{"compound": "Hf3Rh", "space_group": "P4/mmm", "method": "r²SCAN", "interband ε_2 at 3 eV": 11, "interband ε_2 at 5 eV": 10}
{"compound": "C2H6N4NaO4P", "space_group": "C2/c", "method": "r2SCAN+rVV10", "elastic stiffness C44 [GPa]": 14.3, "elastic stiffness C55 [GPa]": 21.6, "elastic stiffness C66 [GPa]": 10.6, "elastic stiffness C15 [GPa]": -4.2, "elastic stiffness C25 [GPa]": -12.4, "elastic stiffness C35 [GPa]": 2.1}
{"compound": "ordered ZrSb0.5P0.5", "space_group": "P6_3/mmc", "method": "r²SCAN", "mass per unit volume [g/cc]": 6.53, "energy above the convex hull of competing phases [meV atom⁻¹]": -103, "cohesive energy E_c [eV atom⁻¹]": 5.61, "total DOS at the Fermi energy [per eV per atom]": 0.25}
{"compound": "C18H20N2O6S2", "space_group": "C2", "method": "r2SCAN+rVV10", "calculated energy gap [eV]": 3.12}
{"compound": "Ca2Pt6P", "space_group": "C2/m", "method": "r²SCAN", "L* (CIELAB colour)": 80, "CIELAB red-green coordinate a*": 3, "color parameter b*": 6, "CIE 1976 a,b chroma": 7}
{"compound": "vaterite-type YBO3", "space_group": "C2/c", "system": "n-type carriers", "method": "HSE06+SOC", "Seebeck coefficient α for a doping density of 1e+18/cm³ at 600 K [μV/K]": -734, "Seebeck coefficient α for a doping density of 1e+19/cm³ at 600 K [μV/K]": -536, "Seebeck coefficient α for a doping density of 1e+20/cm³ at 600 K [μV/K]": -339, "Seebeck coefficient α for a doping density of 1e+21/cm³ at 600 K [μV/K]": -153}
{"compound": "SrLa4Se5", "space_group": "I4/mmm", "method": "r2SCAN+rVV10", "incompressibility [GPa]": 69}
{"compound": "CaZnO2", "space_group": "P3_121", "method": "r²SCAN", "number of electrons in occupied 3d states per Zn atom": 9.9, "Zn 3d-band center vs. VBM (occupied states) [eV]": -4.43, "number of electrons in occupied 2p states per O atom": 5.4, "O 2p-band center vs. VBM (occupied states) [eV]": -1.83}